{"compound": "Mg5SSeTe3", "space_group": "R3m", "method": "DFT-PBEsol", "unit cell volume (hexagonal axes) [Å³]": 885.0, "number of formula units Z": 3, "volume per atom [Å³]": 29.50}
{"compound": "Al2Cu2Co", "space_group": "R3m", "method": "DFT-PBEsol", "volume of the unit cell (hexagonal axes, Z = 3) [Å³]": 187.0, "volume per atom [Å³]": 12.47}
{"compound": "SnMg2O4", "space_group": "P4_122", "method": "r2SCAN+rVV10", "unit cell volume (28 atoms) [Å³]": 320.3}
{"compound": "fluorite-type Ga2Au", "method": "DFT (r2SCAN)", "unit cell volume (Z = 4) [Å³]": 226.9, "volume per atom [Å³]": 18.91}
{"compound": "AlHf3", "space_group": "P6_3/mmc", "method": "DFT (r2SCAN)", "volume of the conventional unit cell [Å³]": 162.2, "number of atoms in the cell": 8}
{"compound": "In5P2As3", "space_group": "I-4m2", "method": "GFN1-xTB (tight binding)", "unit cell volume [Å³]": 548.8, "number of formula units Z": 2}
{"compound": "CoPtO2", "space_group": "R-3m", "method": "DFT (r2SCAN)", "cell volume V (hexagonal axes, 12 atoms) [Å³]": 123.3}
{"compound": "CaCu5-type Co5La", "space_group": "P6/mmm", "method": "DFT (r2SCAN)", "cell volume V (6 atoms) [Å³]": 87.90}
{"compound": "LaNiGeN", "space_group": "P4/nmm", "method": "DFT (r2SCAN)", "unit cell volume [Å³]": 128.2, "number of atoms in the cell": 8}
{"compound": "SrBa2H3O3Br3", "space_group": "R3", "method": "r2SCAN+D4", "unit cell volume (hexagonal axes, Z = 3) [Å³]": 754.4, "volume per atom [Å³]": 20.96}
{"compound": "In4BSb5", "space_group": "R3m", "method": "PET-OMat-S (machine-learned potential)", "unit cell volume (hexagonal axes, Z = 3) [Å³]": 983.5}
{"compound": "B2 AlRu", "space_group": "Pm-3m", "method": "DFT-PBE", "cell volume (2 atoms) [Å³]": 27.10}
{"compound": "Al2Ru2Ca2B", "space_group": "C2/m", "method": "DFT (r2SCAN)", "volume of the conventional unit cell (Z = 2) [Å³]": 270.1}
{"compound": "CaLa2TiO6", "space_group": "P21/c", "method": "DFT (r2SCAN)", "unit cell volume [Å³]": 271.6, "number of formula units Z": 2}
{"compound": "Ca3GeO5", "space_group": "P-43m", "method": "BEEF-vdW", "cell volume [Å³]": 134.8, "number of formula units Z": 1}
{"compound": "MgZn2S2Te", "space_group": "P3m1", "method": "DFT-PBEsol", "unit cell volume [Å³]": 139.0, "number of atoms in the cell": 6}
{"compound": "MgHfCu2", "space_group": "Fm-3m", "method": "DFT (r2SCAN)", "unit cell volume (16 atoms) [Å³]": 250.1, "volume per atom [Å³]": 15.63}
{"compound": "ZrS2", "space_group": "Cmc2_1", "method": "SCAN+rVV10", "volume of the conventional unit cell (12 atoms) [Å³]": 279.0}
{"compound": "BiPd8Sr4Sb3", "space_group": "Fmm2", "method": "DFT (r2SCAN)", "unit cell volume (Z = 4) [Å³]": 1533}
{"compound": "Gd3CaSi8", "space_group": "R32", "method": "PBE+U", "volume of the unit cell (hexagonal axes) [Å³]": 754.6, "number of formula units Z": 3, "volume per atom [Å³]": 20.96}
{"compound": "Si2CSn", "space_group": "Pmm2", "method": "DFT-PBEsol", "cell volume (Z = 1) [Å³]": 68.92}
{"compound": "LaFeSi2", "space_group": "Cmcm", "method": "DFT (r2SCAN)", "unit-cell volume (16 atoms) [Å³]": 297.4, "volume per atom [Å³]": 18.59}
{"compound": "Sc2Ca2Sb2P", "space_group": "I4/mmm", "method": "r2SCAN+rVV10", "unit cell volume (Z = 2) [Å³]": 378.3, "volume per atom [Å³]": 27.02}
{"compound": "PdFe3P", "space_group": "Pm-3m", "method": "MS-PBEl", "unit-cell volume (Z = 1) [Å³]": 72.97}